First-principles data

[r2SCAN] Zn17MnHf (space group R3m, rhombohedral): nearest-neighbour Zn–Zn distance = 2.45 Å, nearest-neighbour Mn–Zn distance = 2.80 Å, nearest-neighbour Hf–Zn distance = 3.01 Å
[r2SCAN+rVV10 shifted to the HSE06 gap] NbP2Se8 (space group P-4n2, tetragonal): refractive index in the long-wavelength limit = 2.68, optical dielectric constant = 7.20, refractive index at a wavelength of 589 nm = 3.03, birefringence Δn at long wavelengths = 0.268, birefringence at 589 nm = 0.407, direct absorption edge (α = 1 μm⁻¹) = 1.84 eV
[r2SCAN+DMFT at 600 K with a fixed double counting] Ti10CoAs5 (space group I422): minimum of the magnetic-ion character at the VBM and at the CBM (DMFT, 0 if gapless or if the gap is set by a wide band) = 0.00 %
[r2SCAN+rVV10] BiGaLa4O (space group Cmcm, orthorhombic): Fermi-level DOS projected onto O 2p orbitals (per eV per O atom) = 0.052
[r2SCAN] NpLi6RbO6 (space group R-3m, rhombohedral), 237Np Mössbauer spectrum: isomer shift at Np nuclei (NpAl2 standard) = -38 mm/s
[r2SCAN with HSE06 band edges] AlZnAsSe (space group R3m, rhombohedral), F-for-Se substitution, under the most favorable growth conditions for the defect: ΔEf(q = +1) with the Fermi energy at the VBM = 0.57 eV, ΔEf(q = 0) with the Fermi energy at the VBM = 2.71 eV, ΔEf(q = -1) with the Fermi energy at the VBM = 3.95 eV
[r2SCAN] Cr4Rb2O13 (space group P2_1/c, monoclinic): mean net atomic charge of Rb from Bader analysis = 0.92 e, mean net atomic charge of Cr from Bader analysis = 2.18 e, mean net atomic charge of O from Bader analysis = -0.81 e
[r2SCAN] Mn3Te4 (space group Fd-3m, cubic): formation enthalpy = -0.47 eV per atom
[HSE06] Tl2Y2TiS6 (space group C2/m): calculated E_gap = 1.47 eV
[r2SCAN] ZnCu2SiTe2Se2 (space group Fmm2, orthorhombic), temperature: 300 K: upper cut-off frequency enclosing 50% of the integrated spectral thermal conductivity κ(ω) for 100 nm grains = 45 1/cm, upper cut-off frequency enclosing 90% of the integrated spectral thermal conductivity κ(ω) for 100 nm grains = 90 1/cm
[r2SCAN] Ca2LaBiO6 (space group P21/c): DOS effective mass md* of the conduction band = 0.89 m_e, effective density of states in the conduction band at 300 K = 2.1e+19 cm⁻³, energy separation between the two lowest conduction bands = 0.27 eV, mh = 2.7 m_e, hole DOS mass mdh = 3.0 m_e, NV (300 K) = 1.3e+20 cm⁻³
[r2SCAN+rVV10] Pu2LaTl3S6 (space group C2/m, monoclinic): mean net atomic charge of Tl from Bader analysis = 0.59 e, mean net atomic charge of La from Bader analysis = 1.90 e, mean net atomic charge of Pu from Bader analysis = 1.81 e, mean net atomic charge of S from Bader analysis = -1.22 e